When Ba2AgIrO6 (space group Fm-3m) is calculated with r²SCAN (remark: metallic, and in good metals electrons carry most of the heat), the bulk modulus divided by modulus of rigidity is 2.95, the compressional wave velocity is 4.42 km/s, the transverse speed of sound is 2.14 km/s, the average sound velocity is 2.40 km/s, the Debye temp. is 294 K and the minimum lattice thermal conductivity κ$_{min}$ is 0.82 W/m-K. When ZnMnCr$_{2}$O$_{6}$ (space group R3) (at 600 kelvin) is calculated with r²SCAN+U, the cubic force at classical thermal amplitudes (% of harmonic) is 19, the 4ph percentage of the scattering rate of heat-carrying modes is 12 and the coherence contribution to lattice thermal conductivity in percent is 7. We ran r²SCAN+SOC on SrCaGaGeN (space group P2$_{1}$/m) (remark: The undoped crystal's own electrons and holes change the coefficient by 10 μV/K or more up to 10¹⁸ per cm³ at 300 K, up to 10¹⁹ at 600 K and up to 10²⁰ at 900 K, and the second set's often at heavier doping and lower temperature too. Those values hang on the gap, and on giving electrons and holes the same relaxation time. r2SCAN usually makes a gap too narrow. HSE06 gives these bands a gap of 0.49 eV) and found that its intrinsic thermopower at 300 K is 183 μV K⁻¹, its intrinsic thermopower at 600 K is 120 μV K⁻¹ and its intrinsic thermopower at 900 K is 104 μV K⁻¹. We ran HSE06 on Ti2RuZn (space group P4/mmm) and found that its frequency of the lowest Γ-point optical mode (negative values denote imaginary frequencies) is 158.4 1/cm. We ran r²SCAN with HSE06 band edges on W$_{i}$ in Y$_{6}$WO$_{12}$ (space group R$\bar{3}$) (remark: further charges may be stable) and found that its unpaired electron count at charge +6 is 0.00, its unpaired electron count at charge +4 is 0.00, its unpaired electron count at charge +3 is 1 and its unpaired electron count at charge +2 is 2. When Ba$_{2}$Zn$_{6}$Ge$_{3}$ (space group P$\bar{6}$2m) is calculated with r²SCAN, the size of the Ge NMR quadrupolar coupling C$_{Q}$ is 24.1 MHz and the highest Ge NQR frequency is 3.95 MHz. When SbSeCl (space group C2/m) is calculated with rVV10, the frequency of the lowest Γ-point optical mode (negative values denote imaginary frequencies) is 47.08 1/cm. When Sr3Pt2Cu4 (space group C2/m) is calculated with r²SCAN, the ρ × λ (worst axis) is 35.4 ×10⁻¹⁶ Ω m². When Ba$_{2}$FeO$_{3}$F (space group P4/nmm) is calculated with HSE06, the electronic contribution to the dielectric constant is 3.84, the refr. index is 1.96, the birefringence δ is 0.149, the sub-bandgap reflectance is 0.105 and the α$_{e}$ is 12.9 Å³ per formula unit. We ran PBEsol on P$_{S}$ in Sc$_{4}$ZnS$_{2}$ (space group P2$_{1}$/m) (substitution level 1/8) and found that its average DOS within approximately ±0.4 eV of the Fermi level is 0.659 states/eV per atom. When Sc$_{10}$TaNb$_{9}$O$_{40}$ (space group C2) is calculated with r²SCAN, the bulk elastic modulus is 203 GPa. We ran HSE06 on NiFe$_{2}$(PO$_{4}$)$_{3}$ (space group R$\bar{3}$c) and found that its theoretical spin-resolved band gap (one channel) is 3.50 eV. We ran r²SCAN on CaSnS$_{2}$ (space group Pmn2$_{1}$) and found that its E_above_hull is 63 meV per atom, its atomization energy per atom is 4.22 eV per atom, its density ρ is 3.81 g/cc and its formation energy E$_{f}$ calculated with spin–orbit coupling (SOC) is -1.405 eV per atom. We ran HSE06 on Li$_{2}$Ga$_{2}$GeS$_{6}$ (space group Fdd2) and found that its theoretical E$_{g}$ (direct) is 3.79 eV and its theoretical energy gap including spin-orbit interaction is 3.74 eV. Experiment gives it a band gap of 3.36 eV (orthorhombic, approximate) and a band gap of 3.51 eV (orthorhombic, 300 K). We ran HISS on trigonal Al<sub>2</sub>GaInO<sub>6</sub> (space group P-3m1) and found that its theoretical lowest direct bandgap is 5.926 eV and its hole eff. mass (directional harmonic avg.) is 1.417 m_e. We ran r²SCAN on Cr$_{2}$AuC MAX phase and found that its bulk elastic modulus is 141 GPa. We ran HSE06 on FrY$_{3}$F$_{10}$ (space group Fm$\bar{3}$m) and found that its theoretical E$_{g}$ is 9.14 eV. When PdInSn$_{3}$ (space group C2/m) is calculated with r²SCAN, the real part of the relative permittivity at 633 nm is -20 and the dielectric loss factor ε″ at 633 nm wavelength is 32. When a dilute Ag impurity in Ni$_{3}$Sn$_{4}$ (space group C2/m) is calculated with r²SCAN (remark: it replaces Ni; with a chemical potential of -0.42 eV for the replaced atom), the solution enthalpy referenced to the pure solute element is 0.55 eV. We ran r²SCAN on ScHf4N5 (space group R-3m) and found that its visible light transmission (VLT) through a 10 nm film is 70 %, its spectral width of the hyperbolic regime is 0.00 eV and its ⟨ε$_{2}$^inter⟩ (800–2500 nm) is 17. We ran r²SCAN+rVV10 shifted to the HSE06 gap on POF (space group Pna2$_{1}$) and found that its real part of the refractive index for E ∥ a at 589 nm is 1.66, its index of refraction for b-polarized light (589 nm) is 1.59 and its index of refraction along c at a wavelength of 589 nm is 1.72. When C$_{N}$ in VNCl$_{4}$ (space group P$\bar{1}$) (substitution level 1/6) is calculated with r²SCAN+D3(BJ) (remark: doubtful: differences from other cells or methods may come from unequal k-meshes, smearings or other settings), the highest spin magnetic moment among all atomic sites is 0.538 μB. When the Y$_{6}$Ru$_{5}$Ag(0 0 1) surface (space group Immm) (7.2 Å thick film) is calculated with PBEsol, the workfunction is 3.83 eV. We ran PET-MAD-S 1.6 (machine-learned potential) on BaCF (space group C2/m) and found that its atomic volume is 21.5 Å3/atom. We ran r²SCAN on YSc3Fe (space group Pm-3m) and found that its Y 4d projected DOS at the Fermi level (states/eV per Y atom) is 1.52, its Sc 3d projected DOS at the Fermi level (states/eV per Sc atom) is 0.81 and its Fe 3d projected DOS at the Fermi level (states/eV per Fe atom) is 0.38. We ran r²SCAN+rVV10 on Au$_{3}$Sn$_{2}$Bi$_{2}$ (space group C2/m) and found that its DOS(E$_{F}$) (with SOC) is 0.35 per eV per atom. When Na$_{2}$Ni$_{2}$TiS$_{4}$ (space group C2/m) is calculated with r²SCAN+SOC, the magnetocrystalline anisotropy coefficient is 0.16 MJ/m³, the magnetocrystalline anisotropy energy is 0.074 meV per magnetic atom and the magnetization due to electron spin is 0.12 T. We ran r²SCAN on Sc$_{3}$NiAl$_{3}$Sn$_{2}$ (space group P$\bar{6}$2m) and found that its per-atom electron population of the occupied Sc(3d) states is 1.9, its Sc 3d-band center vs. E$_{F}$ (occupied states) is -2.06 eV, its per-atom electron population of the occupied Ni(3d) states is 8.9, its Ni 3d-band center vs. E$_{F}$ (occupied states) is -2.49 eV, its per-atom electron population of the occupied Al(3p) states is 2.4 and its Al 3p-band center vs. E$_{F}$ (occupied states) is -3.72 eV. We ran r²SCAN with HSE06's shift on a-Se$_{65}$Si$_{19}$As$_{9}$Sb$_{7}$ (remark: a learned potential made the glass; this method failed a lab check: Tauc gap, between like materials) and found that its theoretical Tauc gap is 2.014 eV. We ran r²SCAN+U+rVV10 on AuVCl$_{6}$ (space group P2$_{1}$/c) and found that its theoretical E$_{g}$ is 1.49 eV. We ran HSE06 on the (110) surface of Pt2Pd3Cu (space group P4/mmm) (7.8 Å film) and found that its average DOS within approximately ±0.2 eV of the Fermi level is 0.659 states/eV per atom. When Cs$_{2}$EuBr$_{2}$Cl$_{2}$ (space group I4/mmm) is calculated with r²SCAN+rVV10, the E_above_hull is 22 meV per atom, the atomization energy per atom is 3.73 eV per atom and the density ρ is 3.89 g/cc.